DFT results

Calculations on cubic ZnAl2S4 (Fd-3m) with PBEsol yield a lowest zone-centre optic mode frequency (negative when imaginary) of 121.5 cm^-1, a directionally averaged lattice thermal conductivity κ_L at 300 K of 12.16 W/(m·K) and a mean κ_lat of the monoisotopic crystal at T = 300 K of 12.34 W/(m·K).

With r2SCAN, we obtain for rhombohedral SrHf3C2N2 (R-3m) a volume per atom of 13.4 Å³/atom.